Mg7V in Fm-3m / r2SCAN meta-GGA (remark: not the ground state) / net magnetic moment per formula unit 3.15 μB
KO12Sb3Zn4 in R3 / r2SCAN meta-GGA / magnetic moment 0.00 μB per formula unit